DFT results

Mn3ZnN [Pm-3m] by PBE (remark: not the ground state) -> conventional cell volume 54.12 Å³, number of atoms in the cell 5
AgSbS16F6 [C2/c] by PET-OMAD-S+D3(BJ) (machine-learned potential) -> cell volume V (Z = 4) 1900 Å³
VZrCN [P3m1] by PBEsol -> unit cell volume 42.40 Å³, number of formula units Z 1
CuZn2InSe4 [I-4] by r²SCAN -> unit cell volume 377.9 Å³, number of formula units Z 2, volume per atom 23.62 Å³
Ba24Hf5VO36 [P-1] by r²SCAN -> conventional cell volume (Z = 1) 1196 Å³
MgAl38SiSb40 [P-42m] by r2SCAN+rVV10 -> volume of the unit cell 2342 Å³, number of formula units Z 1
HoMoBS [P6_3mc] by PBE -> unit cell volume 126.7 Å³, number of formula units Z 2, volume per atom 15.84 Å³
BaHo2CuO5 [Pnma] by PBEsol -> unit cell volume (Z = 4) 475.6 Å³, volume per atom 13.21 Å³
CuS2 [Pa-3] by LDA -> conventional cell volume 181.1 Å³, number of atoms in the cell 12
NaNH2 [Pmmn] by r2SCAN+D3 -> unit cell volume (Z = 2) 72.24 Å³
Sr3TiO5 [Pmmn] by r²SCAN -> conventional cell volume 265.1 Å³, number of atoms in the cell 18
In2PAs [P-4m2] by PBEsol -> unit cell volume 107.0 Å³, number of formula units Z 1, volume per atom 26.74 Å³
HgZn5Se2Te4 [P3m1] by r²SCAN -> unit cell volume 332.0 Å³, number of formula units Z 1
SrCu2GeO4 [I-42m] by r²SCAN -> conventional cell volume 201.1 Å³, number of formula units Z 2
AgCd2GaS4 [I-42m] by HSE06 -> volume of the unit cell (16 atoms) 378.1 Å³
rock-salt SrO [Fm-3m] by HSE06 -> unit-cell volume (Z = 4) 136.9 Å³
In2PBi [I-42d] by vdW-DF2 -> volume of the unit cell (16 atoms) 569.2 Å³
GaAlP2 [C2/m] by GFN1-xTB (tight binding) -> unit-cell volume 369.6 Å³, number of formula units Z 4
LiAu3S2 [R-3m] by r2SCAN+rVV10 -> cell volume (hexagonal axes) 418.5 Å³, number of formula units Z 3
K3U2O7 [I4/mmm] by r²SCAN -> unit cell volume 406.6 Å³, number of atoms in the cell 24
CaPbWO6 [P312] by PBEsol -> cell volume 125.2 Å³, number of atoms in the cell 9, volume per atom 13.91 Å³
BaTi15C12O6 [P-31m] by r²SCAN -> cell volume V (Z = 1) 390.0 Å³
AlBN2 [Pmc2_1] by optPBE-vdW -> unit cell volume 65.82 Å³, number of atoms in the cell 8
Cu16NbP15N32 [I-4] by HSE06 -> unit-cell volume 1253 Å³, number of atoms in the cell 128
Y2Ni4Ga3 [Cmce] by r²SCAN -> cell volume V 557.3 Å³, number of atoms in the cell 36
hexagonal NiSe [P6_3/mmc] by r²SCAN -> cell volume V 60.78 Å³, number of formula units Z 2
TiTaRu2Si4 [P2/m] by PET-OMat-S (machine-learned potential) -> unit cell volume 116.9 Å³, number of formula units Z 1
InB3N4 [Cm] by r2SCAN-L -> cell volume V (16 atoms) 165.0 Å³, volume per atom 10.31 Å³
LaTeF [P63mc] by PBEsol -> volume of the unit cell (Z = 2) 162.7 Å³
YNi4Zn2 [P4_2/mnm] by r²SCAN -> unit cell volume 192.5 Å³, number of atoms in the cell 14
Pt5Ag [Pm] by EAM (force field) -> conventional cell volume 91.47 Å³, number of atoms in the cell 6
AuVTe2 [P-3m1] by PBE (remark: not the ground state) -> conventional cell volume (Z = 1) 95.68 Å³